Calculated properties

We ran OFR2 on Li2WF6 [P-31m] (P-31m order with 33% unlike pairs) (remark: doubtful: it includes the strain energy of another functional's geometry) and found that its relative energy vs. the P3̄1m ordering with 67% heteroatomic pairs is 476.7 meV atom⁻¹.

We ran SG4 on HfZr₂Se₆ [#162] (P-31m order with 33% unlike pairs) (remark: doubtful: it includes the strain energy of another functional's geometry) and found that its relative energy vs. the P3̄1m ordering with 67% heteroatomic pairs is -0.014 meV atom⁻¹.